DFT results

## Pb4Sb6S13 (space group #1), at a pressure of 1.5 GPa
HISS+SOC results
computed minimum direct band gap: 1.600 eV
hole conductivity effective mass (directional harmonic mean): 0.720 m_0

## ordered InTe0.5Se0.5 (space group #8), +1% [010] uniaxial strain
HSE06+D3 results
computed minimum direct band gap: 1.573 eV
strain energy per atom: 0.444 meV/atom
stress along the uniaxial loading direction (positive for tension): 0.431 GPa